Simulation summary

Compound, Method, Remark, Inverse interface capacitance with relaxed ions [m²/F], Added equivalent oxide thickness with relaxed ions [Å]
film of SiO2 (101) (P4_12_12) (distorted by relaxation) on Ti (0001), r2SCAN+rVV10, an idealized interface; this method failed its lab check, -3.4, -1.2
film of BeO (11-20) on TaC (100), r2SCAN+rVV10, an idealized interface; this method failed its lab check, 0.6, 0.2
P31c Si3N4(10-10) on Im-3m Nb(110), r2SCAN+rVV10, an idealized interface; this method failed its lab check, -0.3, -0.1